Simulation summary

When Tl2Np3SnS8 (R3m) is calculated with HSE, the calculated band gap is 1.70 eV.
When Sr2HfNbO6 (C2/m) is calculated with r²SCAN, the magnetic moment is 0.00 μB per atom.